* GeHf2NiSi (space group #12): PET-OMat-S (machine-learned potential) (remark: without LO-TO splitting) highest Γ-point phonon frequency 412 cm⁻¹
* La2RhSi (space group #38): r2SCAN shear modulus μ 13.8 GPa, Young's modulus (Y) 38.6 GPa, Poisson's coefficient ν 0.40, crystallographic density Dx 6.76 g/cm3, bulk modulus B 64.2 GPa, universal elastic anisotropy (AU) 2.0
* (100)-oriented AuRuTe4 surface (space group #10), Te-terminated, with Te and AuRu beneath: r²SCAN+rVV10 average surface stress (fxx + fyy)/2 (positive in tension) 0.8 N/m
* Cs2O12ThU3 (space group #166): r2SCAN electron occupation of the 5p subshell per cesium atom 6.0, Cs 5p-band center vs. VBM (occupied states) -6.87 eV, electron occupation of the 6d subshell per thorium atom 1.3, Th 6d-band center vs. VBM (occupied states) -2.68 eV, electron occupation of the 5f subshell per thorium atom 0.6, Th 5f-band center vs. VBM (occupied states) -1.56 eV
* C14H17N3O5 (space group #2): r²SCAN+rVV10 cell volume per atom 9 Å^3/atom
* CaO4Sr3 (space group #221): r2SCAN ΔEf -3.0 eV atom⁻¹
* GaMn2Zn (space group #139): r2SCAN crystallographic density Dx 7.24 g/cm3, formation energy with respect to competing phases 13 meV/atom, D(EF) 0.46 per eV per atom
* F4Pa (space group #114): r2SCAN total magnetic moment per atom 0.2 μB/atom
* BiH3Pu3 (space group #223): r2SCAN occupied Bi 6p band center relative to the Fermi level -2.50 eV, electron occupation of the 1s subshell per hydrogen atom 0.9, occupied H 1s band center relative to the Fermi level -5.28 eV
* GaGeSbTe4, ultrathin sheet: HSE06 theoretical VBM–CBM gap 0.2 eV
* K4ZnW3O12 (space group P-1), gap: HSE06, wavelength: 633, height: 127: r²SCAN with the gap of HSE06, with independent particles largest principal refractive index at 633 nm 1.76
* AlFO (space group #62), T = 600 K: r2SCAN lattice thermal conductivity κL of an individual 100 nm crystallite along the a axis 3.7 W m⁻¹ K⁻¹, b-axis lattice thermal conductivity of a single 100 nm grain 3.2 W m⁻¹ K⁻¹, c-axis lattice thermal conductivity of a single 100 nm grain 3.0 W m⁻¹ K⁻¹
* LaY2Co2 (space group C2/c): r2SCAN second-order elastic constant C46 -8.5 GPa
* 3R-AgFeO2: r²SCAN+U average net Bader charge per Ag atom 0.53 e, average net Bader charge per Fe atom 1.92 e, average net Bader charge per O atom -1.23 e
* MnNa2Se4Si (space group #81), (100)-plane biaxial strain: +0.5%: MACE-MPA-0+D3(BJ) (machine-learned potential) (remark: doubtful: the cells may differ in a second way, such as a distortion that only some of them made, so their differences needn't come from the stated change) cell volume per atom 24 Å^3/atom
* C6H4CuN6O4 (space group C2/m): r²SCAN+rVV10 K/G 2.43, longitudinal elastic wave velocity (vl) 4.13 km/s, transverse sound velocity 2.13 km/s, Debye sound velocity vD 2.39 km/s, Debye temperature θD 313 K, minimum lattice contribution to the thermal conductivity 0.91 W m⁻¹ K⁻¹
* CuOSSb (space group #57): r2SCAN EFG tensor eigenvalue Vzz for Cu 7.31 ×10²¹ V/m², asymmetry parameter η of the Cu EFG tensor 0.52, modulus of the copper nuclear quadrupole coupling e²Qq/h 38.9 MHz, highest-frequency Cu NQR line 20.3 MHz, EFG tensor eigenvalue Vzz for O -8.24 ×10²¹ V/m², asymmetry parameter η of the O EFG tensor 0.65
* F6GaNb (space group #149): r2SCAN (remark: signs depend on the cell's orientation) NLO coefficient d22 -1.98 pm/V
* MnTe5Zn4 (space group #82): r²SCAN+rVV10 ΔEf -0.5 eV atom⁻¹
* Sc4SeTe4 (space group #12): r²SCAN+rVV10 real part ε1 of the complex permittivity for 633 nm light 7.8, imaginary dielectric function ε2(633 nm) 7.2
* (110)-oriented AuCuMgY surface (space group #216), 7.1 Å thick film: r2SCAN work function Φ 3.3 eV
* Sm (space group #225): r²SCAN, Reuss's bound at 300 K BR (300 K, r2SCAN) 34.7 GPa [experiment: Sm (rhombohedral, R-3m): bulk modulus 37.8 GPa (300 K)]
* Ru5Ta (space group #123): HSEsol+SOC near-Fermi-level density of states (DOS, window half-width ≈ 0.2 eV) 0.747 states/eV per atom
* Cs4F3O2 (space group #15): r²SCAN+rVV10 valence-band hole effective mass at an angle of 10° to the reciprocal axis a* 9.8 m0